Simulation summary

We ran r2SCAN on Ba3Sr5Si16 [Pm] and found that its conventional cell volume is 661.9 Å³ and its number of formula units Z is 1.
We ran PET-OMAD-S (machine-learned potential) on Li$_{3}$As (lithium arsenide) [No. 221] and found that its unit-cell volume is 58.77 Å³ and its number of formula units Z is 1.
When Cd2TeSe [P-4m2] is calculated with r²SCAN+rVV10, the volume of the conventional unit cell (4 atoms) is 125.7 Å³.
We ran LDA on NiO [F-43m] and found that its unit-cell volume (Z = 4) is 81.26 Å³.
When Cu$_{2}$Cr$_{4}$TeSe$_{5}$Cl$_{2}$ [No. 4] is calculated with r2SCAN, the unit cell volume (Z = 2) is 584.6 Å³.
When ZrNbSn [No. 139] is calculated with PBEsol, the cell volume V is 247.7 Å³, the number of formula units Z is 4 and the volume per atom is 20.64 Å³.
When brownmillerite-type dicalcium ferrite is calculated with r2SCAN, the unit-cell volume is 443.2 Å³ and the number of atoms in the cell is 36.
We ran PBEsol on white tin (tin) and found that its cell volume V is 107.4 Å³, its number of atoms in the cell is 4 and its volume per atom is 26.86 Å³.
We ran r2SCAN on RbTmBeS$_{3}$ [No. 63] and found that its unit-cell volume is 577.2 Å³ and its number of atoms in the cell is 24.
When NbNi2Si2 [I4/mmm] is calculated with PBE, the unit cell volume (10 atoms) is 130.6 Å³.
We ran r2SCAN on Ga$_{5}$AlAs$_{4}$Sb$_{2}$ [No. 156] and found that its unit cell volume is 297.3 Å³ and its number of atoms in the cell is 12.
We ran r²SCAN+U on CoB2O4 [C2/c] and found that its unit-cell volume is 220.6 Å³ and its number of formula units Z is 4.
We ran r2SCAN on SrGdSiN3 [Cmce] and found that its volume of the unit cell is 669.6 Å³ and its number of atoms in the cell is 48.
We ran LDA on SrCa$_{2}$O$_{3}$ [No. 164] and found that its volume of the conventional unit cell is 85.03 Å³, its number of atoms in the cell is 6 and its volume per atom is 14.17 Å³.
When BaAs [No. 189] is calculated with r2SCAN, the unit cell volume (Z = 6) is 436.5 Å³.
When PuB [I4/mmm] is calculated with PBE, the unit cell volume (Z = 2) is 68.32 Å³.